| Crystal | Symmetry | System | Method | Electronic DOS in a window of about ±0.2 eV centered on the Fermi energy [states/eV per atom] | Average electron speed at the Fermi level [10⁵ m/s] | Strain energy per atom [meV per atom] | ⟨σ_∥⟩ (tension positive) [GPa] |
|---|---|---|---|---|---|---|---|
| Sc2ZnAl | P4/mmm | +2% (110) biaxial strain | r²SCAN+D3(BJ) | 0.580 | 3.863 | 9.120 | 3.728 |